First-principles data

## Nb4GaC2 (R-3m)
r2SCAN results
rigidity modulus: 95.3 GPa
Young modulus: 247 GPa
lateral contraction ratio ν: 0.29
crystallographic density D_x: 7.69 g/cm3
hydrostatic bulk modulus: 200 GPa
universal elastic anisotropy index: 0.63